Calculated properties

At the r2SCAN meta-GGA level, the Zr-Cu-Zn compound Zr₂Cu₃Zn₉ (Cmcm, orthorhombic) shows an E_hull of 24 meV/atom, a cohesive energy of 2.81 eV per atom, a DOS at EF of 0.44 per eV per atom, a band value of the electronic specific heat coefficient of 14.4 mJ/(mol K²) and a ρ of 7.86 g/cm3.
According to r2SCAN meta-GGA, the Ca-La-Ag compound CaLa₃Ag₄ (P4/mmm, tetragonal) has an E_hull of 11 meV/atom, a cohesive energy of 3.44 eV per atom, a DOS at EF of 0.80 per eV per atom, a band value of the electronic specific heat coefficient of 15.04 mJ/(mol K²) and a ρ of 6.81 g/cm3.
According to r²SCAN+U+rVV10, CsV₂Cl₈ (cesium vanadium chloride) (C2/m, monoclinic) has an E_hull of 93 meV/atom, a DOS at EF of 0.64 per eV per atom, a band value of the electronic specific heat coefficient of 16.7 mJ/(mol K²) and a ρ of 2.49 g/cm3.
According to r2SCAN meta-GGA, the Sc-Ni-Pd compound Sc₂Ni₂Pd (P4/mbm, tetragonal) has an E_hull of 94 meV/atom, a cohesive energy of 4.85 eV per atom, a DOS at EF of 0.55 per eV per atom, a band value of the electronic specific heat coefficient of 6.45 mJ/(mol K²) and a ρ of 6.68 g/cm3.
At the r²SCAN+rVV10 level, the Ni-Bi compound NiBi₄ (P4/nbm, tetragonal) shows an E_hull of 98 meV/atom, a cohesive energy of 2.92 eV per atom, a DOS at EF of 0.49 per eV per atom, a band value of the electronic specific heat coefficient of 5.75 mJ/(mol K²), a ρ of 11.1 g/cm3 and a SOC-corrected formation energy of 0.134 eV per atom.
At the r2SCAN meta-GGA level, ScInAl (P-6m2) shows an E_hull of 86 meV/atom, a cohesive energy of 3.75 eV per atom, a DOS at EF of 0.39 per eV per atom, a band value of the electronic specific heat coefficient of 2.76 mJ/(mol K²) and a ρ of 5.08 g/cm3.
According to r²SCAN+rVV10, C₉H₁₃EuN₄O₉ (P1̄, triclinic) has an E_hull of 157 meV/atom, a cohesive energy of 4.85 eV per atom, a DOS at EF of 0.15 per eV per atom, a band value of the electronic specific heat coefficient of 13.0 mJ/(mol K²) and a ρ of 2.48 g/cm3.
At the r²SCAN+rVV10 level, Cm2TeI2 (R-3m) shows an E_hull of 23 meV/atom, a cohesive energy of 4.16 eV per atom, a DOS at EF of 0.38 per eV per atom, a band value of the electronic specific heat coefficient of 1.07 ×10⁻⁴ k_B/K per atom, a ρ of 8.27 g/cm3 and a net magnetic moment of 0.00 μB per formula unit.
At the r2SCAN meta-GGA level, Nb3Cr8Al (P3m1) shows an E_hull of 218 meV/atom, a cohesive energy of 4.10 eV per atom, a DOS at EF of 0.56 per eV per atom, a band value of the electronic specific heat coefficient of 15.8 mJ/(mol K²) and a ρ of 7.41 g/cm3.
At the r2SCAN meta-GGA level, HoRhSi (holmium rhodium silicide) (Pnma, orthorhombic) shows an E_hull of 0.0 meV/atom, a DOS at EF of 0.41 per eV per atom, a band value of the electronic specific heat coefficient of 2.91 mJ/(mol K²) and a ρ of 9.28 g/cm3.
At the r2SCAN meta-GGA level, Sc₅In₂Si (scandium indium silicide) (I4/mcm, tetragonal) shows an E_hull of 29 meV/atom, a cohesive energy of 4.27 eV per atom, a DOS at EF of 0.86 per eV per atom, a band value of the electronic specific heat coefficient of 16.24 mJ/(mol K²) and a ρ of 4.60 g/cm3.
According to r2SCAN meta-GGA, ThCr2Si2-type TbIr₂Si₂ (remark: 4f levels left out) has an E_hull of 0.0 meV/atom, a DOS at EF of 0.36 per eV per atom, a band value of the electronic specific heat coefficient of 4.30 mJ/(mol K²), a ρ of 12.13 g/cm3 and a SOC-corrected formation energy of -1.168 eV per atom.
At the r2SCAN meta-GGA level, the Na-Cd-Pb compound Na₂CdPb (F4̄3m, cubic) shows an E_hull of 7 meV/atom, a cohesive energy of 1.74 eV per atom, a DOS at EF of 0.10 per eV per atom, a band value of the electronic specific heat coefficient of 0.92 mJ/(mol K²), a ρ of 6.07 g/cm3 and a SOC-corrected formation energy of -0.248 eV per atom.
At the r2SCAN meta-GGA level, the Sc-Pd-Pt-Cu compound ScPdPtCu (I4̄m2, tetragonal) shows an E_hull of 33 meV/atom, a cohesive energy of 5.24 eV per atom, a DOS at EF of 0.28 per eV per atom, a band value of the electronic specific heat coefficient of 2.64 mJ/(mol K²), a ρ of 11.19 g/cm3 and a SOC-corrected formation energy of -0.798 eV per atom.
According to r2SCAN meta-GGA, the La-Mg-Ag compound La₆Mg₅Ag (Cmmm, orthorhombic) has an E_hull of 18 meV/atom, a cohesive energy of 3.05 eV per atom, a DOS at EF of 0.92 per eV per atom, a band value of the electronic specific heat coefficient of 25.9 mJ/(mol K²) and a ρ of 4.77 g/cm3.
According to r2SCAN meta-GGA, the Y-Al-Sn compound Y₂AlSn₂ (P4/mbm, tetragonal) has an E_hull of 104 meV/atom, a cohesive energy of 4.27 eV per atom, a DOS at EF of 0.52 per eV per atom, a band value of the electronic specific heat coefficient of 6.15 mJ/(mol K²), a ρ of 5.84 g/cm3 and a SOC-corrected formation energy of -0.605 eV per atom.